According to r²SCAN+U, LiCrB2O4F2 in #15 has a volume of the unit cell (40 atoms) of 343.6 Å³ and a volume per atom of 8.590 Å³.
At the r²SCAN level, CaMg7 intermetallic in #187 shows a unit cell volume of 198.7 Å³, a number of formula units Z of 1 and a volume per atom of 24.84 Å³.
At the r²SCAN level, SnGeO4 in Cmmm shows a unit cell volume of 128.6 Å³ and a number of formula units Z of 2.
According to MACE-MPA-0 (machine-learned potential), Hf2ZrTi3Sn3 intermetallic in #38 has a cell volume (18 atoms) of 369.6 Å³.
At the r²SCAN level, V2Re in P-3m1 shows a unit cell volume (3 atoms) of 40.77 Å³.
According to PBEsol, the niobium vanadium germanide NbV3Ge8 in #71 has a volume of the conventional unit cell of 354.7 Å³ and a number of formula units Z of 2.
At the PET-OMAD-S+D3(BJ) (machine-learned potential) level, Cd3SSeTe in Cc shows a unit cell volume (Z = 4) of 667.7 Å³.
At the PBE level, farringtonite Mg3P2O8 in #14 shows a conventional cell volume of 328.1 Å³ and a number of formula units Z of 2.
At the PET-MAD-S 1.6+D3(BJ) (machine-learned potential) level, the lead magnesium iodide PbMg2I6 in #160 shows a volume of the conventional unit cell (hexagonal axes) of 984.1 Å³, a number of atoms in the cell of 27 and a volume per atom of 36.45 Å³.
At the r²SCAN level, the barium platinum arsenide BaPtAs2 in #63 shows a cell volume V of 376.0 Å³ and a number of formula units Z of 4.
According to r²SCAN, the strontium aluminum thorium oxide SrAl2ThO6 in #123 has a unit cell volume (Z = 1) of 107.4 Å³.
At the PET-OMat-S (machine-learned potential) level, Nb2WTiO8 in Pmmm shows a unit-cell volume of 143.7 Å³ and a number of formula units Z of 1.
According to PBEsol, LaIn3 intermetallic in #221 has a unit-cell volume of 104.2 Å³ and a number of formula units Z of 1.
According to r²SCAN, the niobium vanadium oxide NbVO5 in #9 has a unit cell volume (28 atoms) of 403.5 Å³.
At the r²SCAN+D3(BJ) level, Re3S5Se in #156 shows a volume of the unit cell of 167.2 Å³, a number of atoms in the cell of 9 and a volume per atom of 18.58 Å³.
According to PET-OMat-S (machine-learned potential), MnHg3 intermetallic in #123 has a unit cell volume (4 atoms) of 85.96 Å³ and a volume per atom of 21.49 Å³.
At the LDA level, ordered Al0.125In0.125Ga0.75As in #6 shows a unit-cell volume (16 atoms) of 368.5 Å³.
According to PBEsol, K2YBiTe4 in P2/m has a cell volume V (Z = 1) of 281.9 Å³ and a volume per atom of 35.23 Å³.
At the HSEsol level, L12 ErPt3 shows a unit cell volume (4 atoms) of 65.04 Å³.
According to r²SCAN+U, the copper palladium oxide Cu2Pd3O5 in #84 has a unit cell volume (20 atoms) of 236.0 Å³.
According to PBEsol, IrNi4 intermetallic in #139 has a unit cell volume of 112.4 Å³ and a number of atoms in the cell of 10.
According to r²SCAN, CaMgAsBr in Pmm2 has a volume of the conventional unit cell of 129.9 Å³ and a number of atoms in the cell of 4.
At the r²SCAN level, VNiZn intermetallic in #59 shows a unit cell volume (6 atoms) of 74.16 Å³ and a volume per atom of 12.36 Å³.
According to r²SCAN, Fe3Ni intermetallic in #223 has a unit-cell volume of 93.44 Å³ and a number of atoms in the cell of 8.
According to r²SCAN, the aluminum hafnium nitride Al2Hf5N3 in #166 has a unit cell volume (hexagonal axes, Z = 3) of 443.7 Å³.
According to HSEsol, NbAu2 intermetallic in #191 has a volume of the conventional unit cell (3 atoms) of 49.92 Å³ and a volume per atom of 16.64 Å³.
At the vdW-DF level, Sr2NbRuO6 in I4/m shows a unit-cell volume (20 atoms) of 265.7 Å³ and a volume per atom of 13.28 Å³.
According to PBEsol, Hf6O11(CO3) in #2 has a unit cell volume (42 atoms) of 480.9 Å³.
According to vdW-DF-cx, CrCo2Si in Fm-3m has a unit cell volume (Z = 4) of 173.6 Å³ and a volume per atom of 10.85 Å³.
At the r²SCAN level, Ca6MnO7(OH) in I4mm shows a conventional cell volume of 420.2 Å³ and a number of atoms in the cell of 32.
At the LDA level, Cd4Se3Te in #25 shows a volume of the conventional unit cell of 231.6 Å³ and a number of formula units Z of 1.
At the r²SCAN level, Ga7Pb2 intermetallic in #162 shows a cell volume V (Z = 1) of 195.0 Å³.